Calculated properties

| Compound | Space group | System | Method | Remark | ΔEf [eV per atom] | experiment |
|---|---|---|---|---|---|---|
| Li3Pb2PaSe6 | C2/m | - | r2SCAN+rVV10 | - | -1.22 | - |
| tin niobate (SnNb2O6) | Pmm2 | - | r2SCAN meta-GGA | - | -2.52 | - |
| LaV2Si2C | P4/mmm | - | r2SCAN meta-GGA | - | -0.67 | - |
| Cu3HgCo4S8 | R-3m | - | HSE06 hybrid DFT | doubtful: it includes the strain energy of another functional's geometry | -0.39 | - |
| SnTi2S5Se | Cm | - | DFT-LDA | doubtful: it includes the strain energy of another functional's geometry | -1.04 | - |
| NbCo4Al | F-43m | - | PET-OMat-S (machine-learned potential) | - | -0.24 | - |
| BaAuGe2 | Cmcm | - | r2SCAN meta-GGA | - | -0.56 | - |
| SrEuBr4 | P2/m | - | r2SCAN+rVV10 | - | -2.32 | - |
| Hf6Zr3N | P63/mcm | - | r2SCAN meta-GGA | - | -0.41 | - |
| defect chalcopyrite HgIn2Te4 | - | - | rev-vdW-DF2 | - | -0.24 | - |
| AuNbS2 | P-6m2 | - | r2SCAN meta-GGA | - | -0.95 | - |
| ZrCo3Si2 | C2/m | - | r2SCAN meta-GGA | - | -0.59 | - |
| Sr5Nb4O15 | P-3c1 | - | r2SCAN+rVV10 | - | -3.28 | - |
| HgNbO3 | P41212 | - | r2SCAN meta-GGA | - | -2.14 | - |
| Ba5Sb2OSe | P4/mmm | - | HSE06 hybrid DFT | - | -1.78 | - |
| InGa5Se5S | Cm | 2D sheet, number of layers: 1 | PET-MAD-S 1.6+D3(BJ) (machine-learned potential) | - | -0.64 | - |
| Tl2CrNpSe4 | P2/m | - | r2SCAN+rVV10 | - | -0.97 | - |
| SrBaHfVO6 | F-43m | - | GGA-PBEsol | - | -3.15 | - |
| LiEr2(SO4)2F3 | Pbcn | - | r2SCAN meta-GGA | - | -2.84 | - |
| Ti2CrN | P-3m1 | - | GGA-PBEsol | - | -0.83 | - |
| Sc5ZrIr4 | P4/mmm | - | r2SCAN meta-GGA | - | -0.89 | - |
| La6IrO12 | R-3 | - | r2SCAN meta-GGA | - | -3.13 | - |
| ScHfN | P-6m2 | - | GGA-PBEsol | - | -1.37 | - |
| silver(I) phosphate (Ag3PO4) | P-43n | - | GGA-PBEsol | - | -1.05 | formation enthalpy -990 kJ/mol, or -1.28 eV/atom (cubic, 298 K) |
| Cu6InAl | Pmm2 | - | r2SCAN meta-GGA | - | -0.09 | - |
| Pb2SeBr2 | R-3m | - | DFT-LDA | - | -0.90 | - |
| Sb2SiS5 | P2/c | - | r2SCAN+rVV10 | - | -0.45 | - |
| Mg2HgO3 | R-3m | - | mBEEF | doubtful: it includes the strain energy of another functional's geometry | -2.11 | - |
| ScNi6As4 | P-6m2 | - | r2SCAN meta-GGA | - | -0.46 | - |
| LiAlWMo2O8 | Cmc21 | - | HSE06 hybrid DFT | - | -2.23 | - |
| lithium hexafluoroplumbate (Li2PbF6) | P-31m | - | r2SCAN meta-GGA | - | -2.64 | - |
| TeAsBr | P3m1 | - | PBEsol+D3(BJ) | - | -0.37 | - |